Compound & Method & Net magnetic moment [μB/formula unit] \\
\hline
CsCl-type YRh & r2SCAN meta-GGA & 0.00 \\